rhombohedral B2 Ca1 Nb1 O6 in R-3, V_Ca (q = 0) defect, 40-atom cell, from the pure elements | r²SCAN-L (remark: doubtful: it includes the strain energy of another functional's geometry) | energy of formation 3.2 eV
Mg4HgAl2Te8 in I-4m2 | QSGW | QSGW direct band gap 2.50 eV
tetragonal magnesium tetraphosphide (MgP4) in P4_12_12 | r²SCAN shifted to the HSE06 gap | calculated offset of the absorption onset above the band gap 0.02 eV | photon energy at which the direct absorption coefficient reaches 10 μm⁻¹ 2.65 eV | coefficient of direct absorption for 589 nm light 0.00 per μm | ideal solar conversion efficiency of a 0.5 micron thick PV cell without phonon-assisted absorption 19.0 %
orthorhombic ordered CrTeBr0.5Cl0.5 in Pmm2 | r²SCAN+rVV10 | Cr-projected mean phonon frequency 204 1/cm | Te-projected mean phonon frequency 115 1/cm | Br-projected mean phonon frequency 112 1/cm | Cl-projected mean phonon frequency 170 1/cm
hexagonal In3 S1 Zr5 in P6_3/mcm | DFT-r2SCAN | bare Drude plasma energy 2.12 eV | minimum principal-axis bare plasma energy ħω_p,min 1.83 eV | energy of the lowest-lying plasmon 15.26 eV | solar absorptance at zero transmittance 48 % | T_vis of a 10 nm film 27 % | spectral width of the hyperbolic regime 0.00 eV
melt-quenched amorphous Hf33.33O66.67, vanadium incorporated on the Hf site, mean over sites, Fermi level at the valence band's top, against bcc V and hcp Hf | DFT-r2SCAN (remark: the same calculation in HSE06 failed its lab check; a learned potential made the glass) | ΔEf (charge state +1) 2.38 eV | ΔEf (charge state 0) 3.91 eV | ΔEf (charge state -1) 6.20 eV | ΔEf (charge state -2) 9.82 eV
GaSCl in Pca21 | r²SCAN+rVV10 | ρ 3.22 g/cc | energy above the lowest-energy combination of other phases -29 meV/atom | energy of cohesion 3.56 eV per atom
monoclinic Os1 Sb1 Se1 in P2_1/c, at 300 K | DFT-r2SCAN | frequency ω at which the normalized cumulative κL reaches 50% 71 1/cm | frequency ω at which the normalized cumulative κL reaches 90% 136 1/cm
tetragonal Ca2 La1 Pt1 Sr1 in P4/mmm | DFT-r2SCAN | real relative permittivity (n² − k²) at 633 nm -5.6 | ε2 at 633 nm 10
orthorhombic lanthanum orthotellurate (La2TeO6) in P2_12_12_1 | DFT-r2SCAN (remark: signs depend on the cell's orientation) | ionic contribution to the clamped EO tensor element r63 0.89 pm/V | ionic contribution to the clamped EO tensor element r52 0.07 pm/V | ionic contribution to the clamped EO tensor element r41 -0.02 pm/V
rhombohedral Ge2 I6 Pb1 in R-3m | r²SCAN+rVV10 | electron DOS effective mass 0.56 m0 | effective density of states at the conduction band edge at 300 K 1e+19 cm⁻³ | splitting between the lowest and second-lowest conduction bands 0.09 eV | effective mass (holes) 2.1 m0 | hole density-of-states effective mass 3.1 m0 | effective density of states at the valence band edge at 300 K 1.3e+20 cm⁻³
orthorhombic ordered Rb0.5K0.5AlO2 in Pbca | DFT-HSE06 | calculated direct band gap 5.82 eV
orthorhombic N4 Sr1 Ta2 in Cmcm | HSE06+SOC | intrinsic σ/τ along the a axis at 600 K 0.00015 ×10¹⁸ per Ω m s | intrinsic σ/τ along the a axis at 900 K 0.013 ×10¹⁸ per Ω m s | intrinsic σ/τ along b at 600 K 6.7e-05 ×10¹⁸ per Ω m s | intrinsic σ/τ along b at 900 K 0.0056 ×10¹⁸ per Ω m s | conductivity-to-relaxation-time ratio (undoped, c direction, 600 K) 7.6e-05 ×10¹⁸ per Ω m s | conductivity-to-relaxation-time ratio (undoped, c direction, 900 K) 0.0056 ×10¹⁸ per Ω m s
cubic Cs3 Te4 V1 in P2_13 | DFT-HSE06 | calculated energy gap 1.8 eV
melt-quenched amorphous Al28.57Mg14.29O57.14, Cl_i defect, mean over sites | DFT-HSE06 (remark: this method failed its lab check; a learned potential made the glass) | effective on-site correlation energy U at charge 0 -0.41 eV
cubic PbS(111) deposited on hexagonal CdS(0001)A | DFT-HSE06 (remark: this method missed its lab check) | valence band offset of the film with respect to the substrate 1.76 eV | conduction band offset of the film with respect to the substrate 0.01 eV
SrMgTe2 in P21/c | r²SCAN+rVV10 | ρ 4.38 g/cc | energy above the lowest-energy combination of other phases 111 meV/atom | energy of cohesion 3.62 eV per atom
rhombohedral ordered In0.5Al0.5P0.75As0.25 in R3m, +1% uniaxial strain along [0001] | DFT-r2SCAN | elastic strain energy 0.967 meV/atom | stress along the uniaxial loading direction (positive for tension) 1.311 GPa
NiSn4 in I4/mmm, -2.4% biaxial strain in the (001) plane | MACE-MPA-0 (machine-learned potential) | lowest zone-center optical phonon frequency (negative if imaginary) 33.43 1/cm
tetragonal As1 K1 Mg1 in P4/nmm | r²SCAN+rVV10 | ρ 2.91 g/cc | energy above the lowest-energy combination of other phases -125 meV/atom | energy of cohesion 2.79 eV per atom
pyrochlore Ca2Ta2O7(110) deposited on cubic LuNiSb(110) | r²SCAN+rVV10 with HSE06 band edges | valence band offset of the film with respect to the substrate -2.63 eV | conduction band offset of the film with respect to the substrate 0.74 eV
monoclinic Au1 Ge2 S2 in C2/m | r²SCAN+rVV10 (remark: elastically unstable) | C11 32.5 GPa | C12 19.0 GPa | C13 19.8 GPa | C22 128 GPa | C23 16.9 GPa | C33 79.5 GPa
cubic Ag1 Cl6 Cs2 Sc1 in Fm-3m | r²SCAN+rVV10 | Cs-site Vzz 0.00 ×10²¹ V/m² | Ag-site Vzz 0.00 ×10²¹ V/m² | Sc-site Vzz 0.00 ×10²¹ V/m² | Cl-site Vzz 7.83 ×10²¹ V/m² | asymmetry parameter of the electric field gradient at Cl 0.00 | absolute value of eQV_zz/h at the chlorine nucleus 15.5 MHz
cubic rubidium hexafluorogermanate | DFT-r2SCAN | Rb-site Vzz 0.00 ×10²¹ V/m² | Ge-site Vzz 0.00 ×10²¹ V/m² | F-site Vzz 12.4 ×10²¹ V/m² | asymmetry parameter of the electric field gradient at F 0.00